Calculated properties

Q: What does PET-MAD-S 1.6 (machine-learned potential) give for orthorhombic NaCaClBr₂ [Cmcm]?
A: The unit cell volume (Z = 4) is 558.9 Å³.

Q: What does r2SCAN meta-GGA give for monoclinic Ag₂HgGeTe₂S₂ [C2]?
A: The cell volume V (Z = 2) is 433.8 Å³ and the volume per atom is 27.11 Å³.

Q: What does r²SCAN+U give for Ni2TiSiO6 [Pm]?
A: The unit cell volume (Z = 8) is 826.4 Å³.

Task: estimate the TM result for hexagonal AgCu [P6₃/mmc].
Answer: cell volume V (Z = 2) 64.13 Å³ and volume per atom 16.03 Å³

Task: estimate the r²SCAN+rVV10 result for cubic K₂Pb₂O₃ [I2₁3].
Answer: cell volume V (28 atoms) 582.1 Å³

Q: What does CHGNet 0.3.0 (machine-learned potential) give for hexagonal ScInO₃ [P6₃/mmc]?
A: The volume of the unit cell is 132.5 Å³ and the number of atoms in the cell is 10.

Task: estimate the r2SCAN meta-GGA result for rhombohedral Y₂Fe₂Co₁₅ [R3̄m].
Answer: cell volume V (hexagonal axes, 57 atoms) 723.9 Å³ and volume per atom 12.70 Å³

Q: What does r2SCAN meta-GGA give for Fe2Co5SiB2 [P4/mbm]?
A: The conventional cell volume (20 atoms) is 196.0 Å³.